Calculated properties

## Tl₃In electrode on a-HfO₂
r2SCAN meta-GGA results
remark: a learned potential made the glass
vacuum work function of the separated metal slab: 3.462 eV
unrelaxed W_ad: 0.366 J m-2

## monoclinic GdCd₄O₁₀B₃ (Cm)
r2SCAN meta-GGA results
net magnetic moment μ: 0.00 Bohr magnetons per atom

## TiP on 4H-SiC (0001)
r2SCAN meta-GGA results
interfacial energy: 2.25 J m-2

## Tl2CoBr2F2 (C2/m)
r²SCAN+U+rVV10 results
cell volume per atom: 22.9 Å³ per atom